Calculated properties

Calculations on KScUSe5 [Cmcm] with r²SCAN+rVV10 yield a main component V_zz of the EFG tensor at K of -0.73 ×10²¹ V/m², a K quadrupolar asymmetry parameter η_Q of 0.03, a K NQCC (absolute value) of 1.06 MHz, a max. NQR freq. (K) of 0.529 MHz, a main component V_zz of the EFG tensor at Sc of 1.68 ×10²¹ V/m² and a Sc quadrupolar asymmetry parameter η_Q of 0.34.

With r²SCAN+U, we obtain for trigonal NpMgTlBr₆ [P3̄1c] a main component V_zz of the EFG tensor at Tl of -1.85 ×10²¹ V/m², a Tl quadrupolar asymmetry parameter η_Q of 0.50, a main component V_zz of the EFG tensor at Mg of -0.108 ×10²¹ V/m², a Mg quadrupolar asymmetry parameter η_Q of 0.03, a Mg NQCC (absolute value) of 0.521 MHz and a max. NQR freq. (Mg) of 0.156 MHz.

Calculations on hexagonal BiNaKRb [P6₃mc] with r²SCAN+rVV10 yield a main component V_zz of the EFG tensor at Bi of 0.41 ×10²¹ V/m², a Bi quadrupolar asymmetry parameter η_Q of 0.00, a Bi NQCC (absolute value) of 4.20 MHz and a max. NQR freq. (Bi) of 0.700 MHz.

With r²SCAN+rVV10, we obtain for trigonal ScLiTeSe [P3m1] a main component V_zz of the EFG tensor at Li of -0.091 ×10²¹ V/m², a Li quadrupolar asymmetry parameter η_Q of 0.00, a Li NQCC (absolute value) of 0.088 MHz, a max. NQR freq. (Li) of 0.044 MHz, a main component V_zz of the EFG tensor at Sc of 0.42 ×10²¹ V/m² and a Sc quadrupolar asymmetry parameter η_Q of 0.00.

With r²SCAN+rVV10, we obtain for monoclinic ZrPu₂Rb₂Se₆ [C2/m] a main component V_zz of the EFG tensor at Rb of -4.45 ×10²¹ V/m², a Rb quadrupolar asymmetry parameter η_Q of 0.17, a Rb NQCC (absolute value) of 14.4 MHz, a max. NQR freq. (Rb) of 7.22 MHz, a main component V_zz of the EFG tensor at Zr of 0.77 ×10²¹ V/m² and a Zr quadrupolar asymmetry parameter η_Q of 0.35.

With r2SCAN meta-GGA, we obtain for orthorhombic Mo₂WNb [Immm] a main component V_zz of the EFG tensor at Mo of 0.77 ×10²¹ V/m², a Mo quadrupolar asymmetry parameter η_Q of 0.50, a Mo NQCC (absolute value) of 0.409 MHz and a max. NQR freq. (Mo) of 0.117 MHz.

Calculations on orthorhombic Zn₂Pt₂RhMgY₃ [Amm2] with r2SCAN meta-GGA yield a main component V_zz of the EFG tensor at Zn of 2.81 ×10²¹ V/m², a Zn quadrupolar asymmetry parameter η_Q of 0.01, a Zn NQCC (absolute value) of 8.29 MHz and a max. NQR freq. (Zn) of 2.49 MHz.

With r²SCAN+U, we obtain for orthorhombic Cu₃Ca₂O₅ [Immm] a main component V_zz of the EFG tensor at Ca of 0.94 ×10²¹ V/m², a Ca quadrupolar asymmetry parameter η_Q of 0.92, a Ca NQCC (absolute value) of 0.927 MHz and a max. NQR freq. (Ca) of 0.180 MHz.